FrMgI₃ (space group P6₃/mmc); r2SCAN+rVV10; average volume per atom 41 Å^3/atom
AgGaTeSe (space group I2₁2₁2₁); HSE06 + SOC; intrinsic Seebeck coefficient at 600 K with DOS scattering -988 μV K⁻¹; intrinsic Seebeck coefficient at 900 K with DOS scattering -663 μV K⁻¹
Cs₅P₅Se₁₂ (space group P-4); r2SCANh; formation enthalpy -0.8 eV atom⁻¹
W₃RuIr₂ (space group P4/mmm), (101)-oriented surface, slab thickness = 8.0 Å; PET-OMat-S (machine-learned potential); surface energy γ 3.0 J/m^2